First-principles data

With r2SCAN, we obtain for Na2MnN2 (space group Ibam) an n-type DOS effective mass of 3.2 m_0, a CB effective density of states at 300 K of 1.4e+20 cm^-3, an E(next same-spin CB) − E(lowest CB) of 0.00 eV, a hole effective mass of 3.3 m_0, a density of states effective mass of holes of 8.8 m_0 and an effective density of states for holes at T = 300 K of 6.5e+20 cm^-3.
Calculations on Y5Si2Te2 (space group Cmce) with r²SCAN+rVV10 (remark: metallic, and in good metals electrons carry most of the heat) yield a Pugh ratio (K/G) of 1.64, a compressional wave velocity of 4.61 km s⁻¹, a S-wave velocity VS of 2.67 km s⁻¹, a mean sound speed of 2.97 km s⁻¹, a Debye temperature (ΘD) of 300 K and a minimal lattice thermal conductivity (k_min) of 0.64 W/mK.
Calculations on AmCrOS2 (space group C2/m, monoclinic) with r2SCAN yield an EFG tensor eigenvalue Vzz for O of 3.14 ×10²¹ V/m², an asymmetry parameter η of the O EFG tensor of 0.05, an O quadrupolar coupling magnitude of 1.94 MHz and a frequency of the uppermost O NQR line of 0.583 MHz.
With HSE06+SOC, we obtain for holes in BaO8P2Sn (space group C2/m, monoclinic) a peak relaxation-time-normalized power factor at 300 K of 13 ×10¹⁰ W/(m K² s), a peak relaxation-time-normalized power factor at 600 K of 24 ×10¹⁰ W/(m K² s) and a peak relaxation-time-normalized power factor at 900 K of 29 ×10¹⁰ W/(m K² s).
With r²SCAN+rVV10, we obtain for PdRuTe4 (space group P2_1/c, monoclinic) a formation enthalpy of -0.33 eV per atom.
Calculations on AlCoLiNb (space group F-43m, cubic) with WC (remark: doubtful: it includes the strain energy of another functional's geometry) yield a formation enthalpy of -0.35 eV per atom.
Calculations on Ac3Co2LiO9 (space group P-3m1, trigonal) with r²SCAN+SOC yield an orbital moment per Co atom for M ∥ [0.45 0.91 1] of 0.020 μ_B and an orbital moment per Co atom for M ∥ [0.50 1 −0.45] of 0.024 μ_B.
Calculations on Sr2Ag3In4Ga (space group P-4m2) with r2SCAN yield a ρλ along the worst axis of 26.0 ×10⁻¹⁶ Ω m².